| crystal | space group | system | theory | remark | result |
|---|---|---|---|---|---|
| Y-Mg-Cu compound Y<sub>5</sub>Mg<sub>13</sub>Cu<sub>5</sub> | Cmcm | - | DFT-r2SCAN | - | elastic constant (C44) 29.5 GPa; elastic constant (C55) 47.7 GPa; elastic constant (C66) 51.0 GPa |
| CuPd3O4 | Cmmm | - | r²SCAN+U, with independent particles | - | film's extinction coefficient k at 365 nm 1.70; film's refractive index n at 365 nm 2.30 |
| CaPd<sub>10</sub>P<sub>3</sub> (calcium palladium phosphide) | Fm-3m | - | DFT-r2SCAN | - | volume 15.8 Å³ per atom |
| Lu(BH<sub>4</sub>)<sub>3</sub> | Fm-3c | - | DFT-r2SCAN | - | electron density of states mass 3.3 m_e; effective density of conduction states at 300 K 1.5e+20 per cm³; distance to the next conduction band 0.00 eV; hole mass 1.3 m_e; hole density of states mass 2.7 m_e; effective density of valence states at 300 K 1.1e+20 per cm³ |
| Y5SbSe5 | C2/m | - | r²SCAN+rVV10 | - | states at the Fermi level per eV per atom of its element (Y 4d) 0.55; states at the Fermi level per eV per atom of its element (Sb 5s) 0.003; states at the Fermi level per eV per atom of its element (Sb 5p) 0.081; states at the Fermi level per eV per atom of its element (Se 4p) 0.054 |
| C15H16O4S | P-1 | - | r²SCAN+rVV10 | - | bulk modulus 12 GPa |
| cadmium/AlGaAs<sub>2</sub>(001) stack | - | - | r²SCAN with HSE06 band edges | this method failed a lab check: a barrier's change between two contacts on one III–V crystal; this method failed a lab check: a barrier's change between two nitrides or other such compounds on Si or Ge | electron barrier 1.35 eV; hole barrier 0.390 eV |
| Ag<sub>2</sub>ZnSiS<sub>2</sub>Se<sub>2</sub> | Fmm2 | - | DFT-PBEsol | - | hole mass (harmonic mean over directions) 0.631 m_e; shear modulus (Hill average) 20.17 GPa; Young's modulus (Hill average) 54.97 GPa; highest zone-centre vibration of the computed cell 458.8 cm⁻¹; Poisson's ratio (Hill average) 0.363; longitudinal speed of sound in a polycrystal 4.302 km/s |
| CdFe<sub>2</sub>Te<sub>4</sub> (cadmium iron telluride) | I-42m | - | DFT-r2SCAN | - | formation energy -0.14 eV per atom |
| MgPd(110) grown on tin selenide (010) [Cmcm] | - | - | r²SCAN+rVV10 | - | shortest distance across 2.68 Å; interface dipole 0.20 eV |
| spinel magnesium orthogermanate | - | Mg vacancy | r²SCAN with HSE06 band edges | further charges may be stable | emission width at 300 K (electron capture at charge -1) 0.71 eV |
| CdZn<sub>3</sub>Se<sub>2</sub>STe | Cm | - | DFT-r2SCAN | - | lowest optical phonon at the zone centre (negative if imaginary) 54.83 cm⁻¹ |
| Sc<sub>2</sub>GaAlN<sub>4</sub> (scandium gallium aluminum nitride) | I-4 | +1.5% uniaxial deformation along [110] | DFT-r2SCAN | - | energy relative to the unstrained cell 1.151 meV/atom; uniaxial stress, positive in tension 1.925 GPa |
| K<sub>3</sub>Au<sub>3</sub>Sb<sub>2</sub> (potassium gold antimonide) | R-3m | Co atom occupying an Au lattice site | DFT-HSE06 | - | transition level above valence band (+1/0) 0.33 eV; transition level below conduction band (+1/0) 1.06 eV |
| Nb-Ni-Pt compound NbNi<sub>2</sub>Pt<sub>6</sub> | C2/m | - | DFT-r2SCAN | - | elastic constant (C11) 351 GPa; elastic constant (C12) 202 GPa; elastic constant (C13) 187 GPa; elastic constant (C22) 318 GPa; elastic constant (C23) 209 GPa; elastic constant (C33) 334 GPa |
| Mn3Pd5Sn2 | R-3m | (01-12) surface | DFT-r2SCAN | - | work function 4.15 eV |
| CsFeMo2O8 | P-3m1, no. 164 | - | r²SCAN+U | - | mean electron effective mass 3.30 electron masses |
| HfW<sub>3</sub>C<sub>2</sub>N<sub>2</sub> | R-3m | - | DFT-PBEsol | - | formation energy -0.22 eV per atom |
| MoPd4Pt4 | I4/mmm | - | DFT-r2SCAN | - | mean interband ε2 from 800 to 2500 nm 79 |
| Ni<sub>2</sub>Pt<sub>9</sub>CuZn<sub>3</sub>Al | Pmmm | - | DFT-r2SCAN | - | net magnetic moment 0.00 μB per atom |
| LaPt2Al | Pnma | - | DFT-r2SCAN | - | plasma frequency 3.21 eV; rms Fermi velocity 3.94 ×10⁵ m/s; resistivity times mean free path 20.3 ×10⁻¹⁶ Ω m²; lowest plasma frequency 2.87 eV; highest plasma frequency 3.62 eV; resistivity times mean free path along best axis 16.3 ×10⁻¹⁶ Ω m² |
| Sc-Pd-Cu-Au compound ScPdCuAu | F-43m | - | DFT-r2SCAN | - | nearest neighbours (Pd–Cu) 2.75 Å; nearest neighbours (Sc–Au) 2.75 Å; nearest neighbours (Sc–Pd) 2.75 Å |
| Y-Mg-Pd-Ga compound Y<sub>3</sub>Mg<sub>3</sub>Pd<sub>2</sub>Ga | P-62m | - | DFT-r2SCAN | - | plasma frequency 3.80 eV; rms Fermi velocity 4.05 ×10⁵ m/s; resistivity times mean free path 15.3 ×10⁻¹⁶ Ω m²; lowest plasma frequency 2.58 eV; highest plasma frequency 5.48 eV; resistivity times mean free path along best axis 7.69 ×10⁻¹⁶ Ω m² |
| Ta<sub>2</sub>Fe<sub>3</sub>Ge (tantalum iron germanide) | P6<sub>3</sub>/mmc | - | DFT-r2SCAN | - | unscreened plasma energy of free electrons 2.15 eV; least unscreened plasma energy over polarisations 1.93 eV; lowest plasmon 20.44 eV; sunlight absorbed by an opaque piece 41 %; daylight through a 10 nm film 20 %; width of hyperbolic range 0.00 eV |